Calculated properties

Calculations on Ga2AlAs3 in I-4m2 with PBE yield a volume of the unit cell of 284.2 Å³ and a number of atoms in the cell of 12.
With PET-OMat-S (machine-learned potential), we obtain for tetragonal GaAl₂N₂Sb in I4̄m2 a volume of the unit cell of 194.1 Å³, a number of atoms in the cell of 12 and a volume per atom of 16.18 Å³.
Calculations on rhombohedral boron phosphide in R3̄m with PET-MAD-S 1.6+D3(BJ) (machine-learned potential) yield a volume of the unit cell (hexagonal axes, 12 atoms) of 138.3 Å³ and a volume per atom of 11.53 Å³.
Calculations on D019 WCo₃ with PBE yield a volume of the unit cell of 92.41 Å³ and a number of formula units Z of 2.
Calculations on Ag2P2S3Te3 in Cm with MACE-MPA-0 (machine-learned potential) yield a volume of the unit cell of 536.0 Å³ and a number of atoms in the cell of 20.
With r²SCAN, we obtain for hexagonal CaYGa₄ in P6/mmm a volume of the unit cell of 131.2 Å³, a number of atoms in the cell of 6 and a volume per atom of 21.87 Å³.
With rev-vdW-DF2, we obtain for hexagonal HgSiNP in P6̄m2 a volume of the unit cell (Z = 1) of 78.58 Å³ and a volume per atom of 19.64 Å³.
Calculations on trigonal LaY₂LuO₆ in P3m1 with HSE06 yield a volume of the unit cell (10 atoms) of 140.0 Å³ and a volume per atom of 14.00 Å³.